Q: What does PET-MAD-S 1.6 (machine-learned potential) give for a neutral Au monovacancy (13-fold site) in tetragonal NiAu3 (P4/mmm) (32-atom cell, Au-rich growth conditions)?
A: The ΔE_f is 1.21 eV.

Q: What does r2SCAN meta-GGA give for the (0001) surface of rhombohedral CoNi4 (R-3m) (Ni termination above Ni and Co)?
A: The surface energy is 2.17 J/m².